Computed values

Compound; Space group; Method; Formation energy [eV per atom]
tetragonal CuGaHg2Se4; I-42m; DFT (LDA); -0.3
hexagonal B2LaNi8Zr; P6/mmm; DFT-r2SCAN; -0.4